Computed values

r2SCAN gives CaAu2ZnGa (space group No. 119) a mean atomic volume of 20.2 Å³/atom. r2SCAN predicts that TiPdAs (space group No. 189) has a mean atomic volume of 15.8 Å³/atom. r2SCAN+rVV10 gives Li2NpSnBr8 (space group P-1) a mean atomic volume of 31.0 Å³/atom. r2SCAN predicts that Zr4Ru3Rh (space group No. 47) has a mean atomic volume of 17.4 Å³/atom. r2SCAN gives HfZr12Bi3 (space group No. 47) a mean atomic volume of 23.1 Å³/atom. r2SCAN predicts that HoCuAl (space group No. 189) has a mean atomic volume of 18.6 Å³/atom. r2SCAN+rVV10 gives CaSnTeSe (space group No. 129) a mean atomic volume of 29.3 Å³/atom. r2SCAN+rVV10 gives AlSBr (space group No. 12) a mean atomic volume of 25.9 Å³/atom. r2SCAN gives Sc5Zn2Ga5 (space group No. 71) a mean atomic volume of 18.3 Å³/atom. r2SCAN+rVV10 gives Mg4HgO5 (space group P63/mmc) a mean atomic volume of 10.7 Å³/atom. r2SCAN+rVV10 predicts that EuYbH2I2 (space group No. 99) has a mean atomic volume of 23.7 Å³/atom. r2SCAN predicts that Y2SiCrO8 (space group No. 82) (at a pressure of 2 GPa) has a mean atomic volume of 11.2 Å³/atom.